PBEsol+DMFT at 600 K with U = 6.1 eV and a fixed double counting, paramagnetic gives the Lu-Co-Ru compound Lu2Co15Ru2 (No. 166) (u: 6.1, double counting: fixed, kelvin: 600) an energy gap from paramagnetic DMFT of 0.0 eV, a DMFT mass enhancement 1/Z of 1.90, a Sommerfeld constant per formula unit calculated within DMFT of 224.2 mJ/(mol K²), a maximum persistent local magnetic moment along one axis in the paramagnetic state (DMFT) of 0.70 μB and a highest DMFT-calculated instantaneous local moment along the quantization axis of 1.59 μB.
PBEsol predicts that ordered BeCd0.5Hg0.5S2 (No. 82) has an atomic volume of 19 Å³ per atom.
r²SCAN with HSE06 band edges gives S-site F (FS) in AgZn3GaS5 (silver zinc gallium sulfide) (No. 1) (site 1a at 0.1 0.13 0.4) a zero-phonon line for hole capture in charge state -1 of 1.68 eV, a relaxation energy for hole capture in charge state -1 of 0.63 eV, a mean phonon energy ħω for hole capture at q = -1 of 22 meV, a HR factor S, lower limit (h⁺ capture, charge state -1) of 28.9, a classical barrier height Eb for nonradiative h⁺ capture at q = -1 of 0.44 eV and a PL peak position for radiative hole capture by the -1 charge state of 1.05 eV.
r2SCAN predicts that CuZn(SeO3)2 (P21/c) has an elastic constant C44 of 46.0 GPa, an elastic constant C55 of 54.1 GPa, an elastic constant C66 of 31.3 GPa, an elastic constant C15 of -9.3 GPa, an elastic constant C25 of 1.4 GPa and an elastic constant C35 of -15.5 GPa.